{"formula": "FeCo₂Si₂", "sg": "Pmma", "xc": "DFT-PBEsol", "conventional cell volume [Å³]": 113.8, "number of formula units Z": 2}
{"formula": "Pd₅AuSb", "sg": "P4/mmm", "xc": "PET-MAD-S 1.6 (machine-learned potential)", "conventional cell volume (7 atoms) [Å³]": 119.5}
{"formula": "Ti₄MoPd₃", "sg": "P4/mmm", "xc": "DFT (r2SCAN)", "conventional cell volume (Z = 1) [Å³]": 125.9}
{"formula": "TlTmTe₂", "sg": "R-3m", "xc": "HSEsol", "conventional cell volume (hexagonal axes, Z = 3) [Å³]": 391.9}
{"formula": "RuCr₂Pd", "sg": "P4/mmm", "xc": "DFT-PBEsol", "conventional cell volume (4 atoms) [Å³]": 53.73}
{"formula": "MgPtTe", "sg": "F-43m", "xc": "r²SCAN+rVV10", "conventional cell volume (12 atoms) [Å³]": 253.9}
{"formula": "HfNb₃N₄", "sg": "C2/c", "xc": "PET-OMat-S (machine-learned potential)", "conventional cell volume (32 atoms) [Å³]": 355.3}
{"formula": "Sc₂AuAl₃", "sg": "R-3m", "xc": "MACE-MPA-0 (machine-learned potential)", "conventional cell volume (hexagonal axes) [Å³]": 324.4, "number of formula units Z": 3}
{"formula": "Na", "sg": "P6₃/mmc", "xc": "DFT (r2SCAN)", "conventional cell volume (2 atoms) [Å³]": 75.78, "volume per atom [Å³]": 37.89}
{"formula": "Pd₅GaAs", "sg": "P4/mmm", "xc": "SevenNet-l3i5 (machine-learned potential)", "conventional cell volume [Å³]": 111.4, "number of formula units Z": 1}
{"formula": "Sr₂ZrSnO₆", "sg": "P4/mmm", "xc": "DFT-PBE", "conventional cell volume (Z = 1) [Å³]": 141.9, "volume per atom [Å³]": 14.19}
{"formula": "ordered W₀.₇₅Mo₀.₂₅N", "sg": "P-6m2", "xc": "LAK", "conventional cell volume (8 atoms) [Å³]": 83.82}
{"formula": "KCu2P", "sg": "P4/nmm", "xc": "HSEsol", "conventional cell volume (8 atoms) [Å³]": 174.5}
{"formula": "Ca2OSe", "sg": "P4/nmm", "xc": "DFT (r2SCAN)", "conventional cell volume [Å³]": 516.0, "number of formula units Z": 6}
{"formula": "AgCu₆VMo₅O₂₄", "sg": "P1", "xc": "DFT (r2SCAN)", "conventional cell volume [Å³]": 514.7, "number of atoms in the cell": 37}
{"formula": "Tl₃Cd₈In₂Te₅F₁₁", "sg": "P-4m2", "xc": "r²SCAN+rVV10", "conventional cell volume (Z = 1) [Å³]": 652.2}
{"formula": "PtAuSn₂", "sg": "P-3m1", "xc": "DFT (r2SCAN)", "conventional cell volume (4 atoms) [Å³]": 85.96}
{"formula": "LiMgB₃C₃", "sg": "P6₃22", "xc": "r²SCAN+rVV10", "conventional cell volume (16 atoms) [Å³]": 138.7}
{"formula": "Ca3ZrO5", "sg": "Pnma", "xc": "DFT (r2SCAN)", "conventional cell volume (Z = 4) [Å³]": 524.9}
{"formula": "CuGeO₂", "sg": "P4/nmm", "xc": "rVV10", "conventional cell volume (8 atoms) [Å³]": 111.0}
{"formula": "Ca₃SnSe₄", "sg": "Cmmm", "xc": "r²SCAN+rVV10", "conventional cell volume (16 atoms) [Å³]": 421.3}
{"formula": "BaGaSnSb3", "sg": "P21/m", "xc": "DFT-PBEsol", "conventional cell volume [Å³]": 380.0, "number of formula units Z": 2, "volume per atom [Å³]": 31.67}
{"formula": "SrCoCrF₇", "sg": "C2", "xc": "PBE+U", "conventional cell volume [Å³]": 527.2, "number of formula units Z": 4}
{"formula": "La2Pd2Pb", "sg": "P4/mbm", "xc": "DFT (r2SCAN)", "conventional cell volume (Z = 2) [Å³]": 253.0}
{"formula": "SrHfPd2", "sg": "P4/mmm", "xc": "optB86b-vdW", "conventional cell volume (Z = 1) [Å³]": 85.39}
{"formula": "Cd₃In₂GeO₈", "sg": "Cm", "xc": "MACE-MPA-0 (machine-learned potential)", "conventional cell volume [Å³]": 397.3, "number of formula units Z": 2}
{"formula": "CaAuAg", "sg": "Imm2", "xc": "HSE03", "conventional cell volume (12 atoms) [Å³]": 279.5}
{"formula": "Zn₂TaNb₃Ge₄Sb₂", "sg": "I4mm", "xc": "SevenNet-l3i5 (machine-learned potential)", "conventional cell volume (24 atoms) [Å³]": 443.4, "volume per atom [Å³]": 18.48}
{"formula": "CsZnSb", "sg": "P6₃/mmc", "xc": "PET-MAD-S 1.6 (machine-learned potential)", "conventional cell volume (Z = 2) [Å³]": 217.9}
{"formula": "Sr₂HfPtO₆", "sg": "Fm-3m", "xc": "DFT-PBEsol", "conventional cell volume (40 atoms) [Å³]": 517.2}
{"formula": "PbS", "sg": "Cmcm", "xc": "DFT (LDA)", "conventional cell volume [Å³]": 192.3, "number of formula units Z": 4}
{"formula": "SnZnTe₂", "sg": "P6₃mc", "xc": "r²SCAN+rVV10", "conventional cell volume (Z = 2) [Å³]": 265.3, "volume per atom [Å³]": 33.16}